a-Hf-Sc-Mg-O (cation ratio Hf:Sc:Mg = 82:13:5) by r2SCAN+rVV10 (remark: a learned potential made the glass) => vibrational entropy at 300 K 2.39 k_B per atom, zero-point energy 67.8 meV/atom
a-B₀.₃₉₁C₀.₃₃₃N₀.₂₇₅:H (31 at.% H, density 2.721 g/cm³) by r2SCAN+rVV10 (remark: a learned potential made the glass; the glass is under strong stress) => vibrational entropy at 300 K 0.490 k_B per atom, zero-point energy 210 meV/atom
amorphous indium zinc tungsten tin oxide (In₀.₃₅Zn₀.₂₆W₀.₂Sn₀.₁₉O₁.₇₆₅) by r2SCAN+rVV10 (remark: a learned potential made the glass) => vibrational entropy at 300 K 2.62 k_B per atom, zero-point energy 65.8 meV/atom
amorphous tantalum lanthanum hafnium oxide (Ta₀.₃₉La₀.₃₃Hf₀.₂₈O₂.₀₃) by r2SCAN+rVV10 (remark: a learned potential made the glass) => vibrational entropy at 300 K 2.67 k_B per atom, zero-point energy 64.4 meV/atom
amorphous germanium niobium silicon oxide (Ge₀.₄₄Nb₀.₃₂Si₀.₂₄O₂.₁₆) by r2SCAN+rVV10 (remark: a learned potential made the glass; the cells have voids) => vibrational entropy at 300 K 2.19 k_B per atom, zero-point energy 82.8 meV/atom
amorphous Fe59Co18Nb16P7 by DFT (r2SCAN) (remark: a learned potential made the glass) => vibrational entropy at 300 K 3.60 k_B per atom, zero-point energy 36.5 meV/atom
a-Se-Si (5 at.% Si, balance Se) by r2SCAN+rVV10 (remark: a learned potential made the glass) => vibrational entropy at 300 K 5.24 k_B per atom, zero-point energy 26.3 meV/atom
a-Se-Te-Sb (38 at.% Te and 23 at.% Sb, balance Se) by r2SCAN+rVV10 (remark: a learned potential made the glass) => vibrational entropy at 300 K 5.80 k_B per atom, zero-point energy 19.2 meV/atom
amorphous hafnium silicon zirconium aluminum oxide (Hf₀.₄₈Si₀.₂₅Zr₀.₁₇Al₀.₁O₁.₉₅) by r2SCAN+rVV10 (remark: a learned potential made the glass) => vibrational entropy at 300 K 2.18 k_B per atom, zero-point energy 78.9 meV/atom
a-C:H (24 at.% H, density 2.646 g/cm³) by r2SCAN+rVV10 (remark: a learned potential made the glass; the glass is under strong stress) => vibrational entropy at 300 K 0.443 k_B per atom, zero-point energy 212 meV/atom
B-Fe-Ni amorphous alloy (35 at.% Fe and 30 at.% Ni, balance B) by DFT (r2SCAN) (remark: a learned potential made the glass) => vibrational entropy at 300 K 2.68 k_B per atom, zero-point energy 57.8 meV/atom
amorphous tantalum titanium lanthanum niobium oxide (Ta₀.₅Ti₀.₂₄La₀.₁₅Nb₀.₁₁O₂.₂₃) by r2SCAN+rVV10 (remark: a learned potential made the glass) => vibrational entropy at 300 K 2.45 k_B per atom, zero-point energy 70.0 meV/atom
a-Sn-Si-Al-O (cation ratio Sn:Si:Al = 80:12:8) by r2SCAN+rVV10 (remark: a learned potential made the glass) => vibrational entropy at 300 K 2.20 k_B per atom, zero-point energy 74.7 meV/atom
amorphous Al62Y25Sr13 oxide by r2SCAN+rVV10 (remark: a learned potential made the glass) => vibrational entropy at 300 K 2.07 k_B per atom, zero-point energy 78.2 meV/atom
a-Se-As-Te (32 at.% As and 29 at.% Te, balance Se) by r2SCAN+rVV10 (remark: a learned potential made the glass) => vibrational entropy at 300 K 5.41 k_B per atom, zero-point energy 23.0 meV/atom
Fe-Al-B amorphous alloy (20 at.% Al and 15 at.% B, balance Fe) by DFT (r2SCAN) (remark: a learned potential made the glass) => vibrational entropy at 300 K 2.92 k_B per atom, zero-point energy 49.1 meV/atom
amorphous zinc magnesium gallium aluminum oxide (Zn₀.₅₇Mg₀.₂Ga₀.₁₄Al₀.₀₉O₁.₁₁₅) by r2SCAN+rVV10 (remark: a learned potential made the glass) => vibrational entropy at 300 K 2.48 k_B per atom, zero-point energy 65.8 meV/atom
amorphous silicon lithium boron oxide (Si₀.₆₁Li₀.₂₅B₀.₁₄O₁.₅₅₅) by r2SCAN+rVV10 (remark: a learned potential made the glass) => vibrational entropy at 300 K 1.72 k_B per atom, zero-point energy 103 meV/atom
amorphous aluminum hafnium oxide (Al₀.₇₁Hf₀.₂₉O₁.₆₄₅) by r2SCAN+rVV10 (remark: a learned potential made the glass) => vibrational entropy at 300 K 1.86 k_B per atom, zero-point energy 83.2 meV/atom
amorphous tantalum yttrium oxide (Ta₀.₅Y₀.₅O₂) by r2SCAN+rVV10 (remark: a learned potential made the glass) => vibrational entropy at 300 K 2.49 k_B per atom, zero-point energy 67.1 meV/atom
a-Se-In-S (16 at.% In and 11 at.% S, balance Se) by r2SCAN+rVV10 (remark: a learned potential made the glass) => vibrational entropy at 300 K 5.12 k_B per atom, zero-point energy 25.6 meV/atom
amorphous Si94Mg6 oxynitride with 73% N by r2SCAN+rVV10 (remark: a learned potential made the glass) => vibrational entropy at 300 K 1.31 k_B per atom, zero-point energy 109 meV/atom
a-Se-Ge-Sb (20 at.% Ge and 14 at.% Sb, balance Se) by r2SCAN+rVV10 (remark: a learned potential made the glass) => vibrational entropy at 300 K 5.03 k_B per atom, zero-point energy 26.5 meV/atom
a-SiC₀.₂₆₂N₀.₂₇₇ (density 2.502 g/cm³) by r2SCAN+rVV10 (remark: a learned potential made the glass) => vibrational entropy at 300 K 1.72 k_B per atom, zero-point energy 85.3 meV/atom
Ni-Ir-P amorphous alloy (28 at.% Ir and 9 at.% P, balance Ni) by DFT (r2SCAN) (remark: a learned potential made the glass; some cells are partly ordered) => vibrational entropy at 300 K 3.90 k_B per atom, zero-point energy 34.5 meV/atom
amorphous silicon aluminum boron oxide (Si₀.₅₇Al₀.₃₈B₀.₀₅O₁.₇₈₅) by r2SCAN+rVV10 (remark: a learned potential made the glass) => vibrational entropy at 300 K 1.72 k_B per atom, zero-point energy 101 meV/atom
amorphous zirconium hafnium barium oxide (Zr₀.₅₄Hf₀.₃₈Ba₀.₀₈O₁.₉₂) by r2SCAN+rVV10 (remark: a learned potential made the glass) => vibrational entropy at 300 K 2.44 k_B per atom, zero-point energy 66.2 meV/atom
a-Te-P-Se (13 at.% P and 11 at.% Se, balance Te) by r2SCAN+rVV10 (remark: a learned potential made the glass) => vibrational entropy at 300 K 5.79 k_B per atom, zero-point energy 21.0 meV/atom
a-SiB₁.₁₂₅C₉.₇₅N₀.₆₂₅ (density 3.133 g/cm³) by r2SCAN+rVV10 (remark: a learned potential made the glass; the glass is under strong stress) => vibrational entropy at 300 K 0.606 k_B per atom, zero-point energy 154 meV/atom
amorphous indium gallium zinc aluminum oxide (In₀.₅Ga₀.₃₅Zn₀.₀₉Al₀.₀₆O₁.₄₅₅) by r2SCAN+rVV10 (remark: a learned potential made the glass) => vibrational entropy at 300 K 2.55 k_B per atom, zero-point energy 65.5 meV/atom
a-Te-Se-As (30 at.% Se and 11 at.% As, balance Te) by r2SCAN+rVV10 (remark: a learned potential made the glass) => vibrational entropy at 300 K 5.86 k_B per atom, zero-point energy 19.4 meV/atom
a-Si₂₇.₄Al₁₄.₁O₂₃.₄N₃₅.₁ by r2SCAN+rVV10 (remark: a learned potential made the glass) => vibrational entropy at 300 K 1.37 k_B per atom, zero-point energy 104 meV/atom